{"formula": "cubic MoCrMn4", "sg": "F-43m, #216", "xc": "DFT (r2SCAN)", "electrons per atom (filled shells, Mo 4d)": 5.5, "band centre from the Fermi level (filled shells, Mo 4d) [eV]": -1.97, "electrons per atom (filled shells, Cr 3d)": 5.0, "band centre from the Fermi level (filled shells, Cr 3d) [eV]": -1.99, "electrons per atom (filled shells, Mn 3d)": 5.7, "band centre from the Fermi level (filled shells, Mn 3d) [eV]": -2.99}
{"formula": "cubic OsPdSb", "sg": "F-43m, #216", "xc": "DFT-PBEsol", "density of states within about 0.2 eV of the Fermi level [states/eV per atom]": 0.514, "mean Fermi velocity [10⁵ m/s]": 6.481}
{"formula": "HfO2(110) (polar orthorhombic hafnia structure)/Ni(111) interface", "xc": "r2SCAN+rVV10", "spacing [Å]": 1.84}
{"formula": "CuZrP2", "sg": "P4/nmm", "case": "Au substituting for Cu, 1 in 8", "xc": "DFT-PBEsol", "substitution energy [eV]": 0.94}
{"formula": "triclinic NaPuAs2O7", "sg": "P1, #1", "xc": "r2SCAN+U", "energy above hull [meV/atom]": 126, "density [g/cm³]": 5.16}
{"formula": "hexagonal NaLuO2", "sg": "P63/mmc, #194", "case": "at 2 GPa", "xc": "hybrid DFT (HSE06)", "computed band gap [eV]": 5.40}
{"formula": "Ba2AlSbO6", "sg": "Fm-3m", "xc": "DFT (r2SCAN)", "remark": "without LO-TO splitting", "top optical phonon [cm⁻¹]": 721}
{"formula": "tetragonal Sr4Pd4Si", "sg": "P42/n, #86", "xc": "DFT (r2SCAN)", "unscreened plasma energy of free electrons [eV]": 2.51, "least unscreened plasma energy over polarisations [eV]": 2.42, "plasmonic quality −ε1/ε2 at 633 nm": 0.41, "sunlight absorbed by an opaque piece [%]": 43, "daylight through a 10 nm film [%]": 42, "width of hyperbolic range [eV]": 0.00}